Calculated properties

Task: estimate the PET-OMat-S (machine-learned potential) result for Ti₃Ta₃Al₂ (space group R32).
Answer: bulk modulus 139 GPa

Q: What does r²SCAN give for HfZr2CN2 (space group P-3m1)?
A: The bulk modulus is 248 GPa.